Simulation summary

Calculations on Mn6N in P-31m (+1.6% biaxial strain parallel to (0001), zero out-of-plane strain) with PBEsol+DMFT yield a Sommerfeld coefficient γ of 34.412 mJ/(mol K²).